DFT results

Calculations on ordered Ta0.25Nb0.75As0.5Sb0.5 (Cm) with PET-MAD-S 1.6 (machine-learned potential) yield a unit-cell volume (16 atoms) of 310.1 Å³ and a volume per atom of 19.38 Å³.
With HSE06, we obtain for Ni6Au3Zn2Cu (C2/m) (remark: doubtful: the cell isn't fully relaxed) a unit-cell volume (Z = 2) of 328.5 Å³ and a volume per atom of 13.69 Å³.